First-principles data

TiTaNb2 in P4/mmm / r2SCAN meta-GGA / real permittivity ε′ at 633 nm -4.3 / imaginary relative permittivity (2nk) at 633 nm 13
manganese disulfide (MnS2) in Pnnm / r2SCAN meta-GGA / real permittivity ε′ at 633 nm 6.9 / imaginary relative permittivity (2nk) at 633 nm 14
TiMoPt2 in P4/mmm / r2SCAN meta-GGA / real permittivity ε′ at 633 nm 0.88 / imaginary relative permittivity (2nk) at 633 nm 38
Y2CrGaC in P4/mmm / r2SCAN meta-GGA / real permittivity ε′ at 633 nm 6.8 / imaginary relative permittivity (2nk) at 633 nm 19
Mo2Rh5Ir in Amm2 / r2SCAN meta-GGA / real permittivity ε′ at 633 nm 8.0 / imaginary relative permittivity (2nk) at 633 nm 56
ScMgRuPt in F-43m / r2SCAN meta-GGA / real permittivity ε′ at 633 nm -3.9 / imaginary relative permittivity (2nk) at 633 nm 12
Remeika phase Sr3Rh4Sn13 / r2SCAN meta-GGA / real permittivity ε′ at 633 nm 1.7 / imaginary relative permittivity (2nk) at 633 nm 26
HfZrPdAg in P4mm / r2SCAN meta-GGA / real permittivity ε′ at 633 nm -0.72 / imaginary relative permittivity (2nk) at 633 nm 17
SrAu2GaSn in P4/nmm / r2SCAN meta-GGA / real permittivity ε′ at 633 nm -12 / imaginary relative permittivity (2nk) at 633 nm 18
LaAu7Zn5 in Imm2 / r2SCAN meta-GGA / real permittivity ε′ at 633 nm -16 / imaginary relative permittivity (2nk) at 633 nm 19
SrIr4Zn8 in I4/mmm / r2SCAN meta-GGA / real permittivity ε′ at 633 nm -4.2 / imaginary relative permittivity (2nk) at 633 nm 9.2
Mg4Sb2N in I4/mmm / r2SCAN meta-GGA / real permittivity ε′ at 633 nm 4.9 / imaginary relative permittivity (2nk) at 633 nm 2.8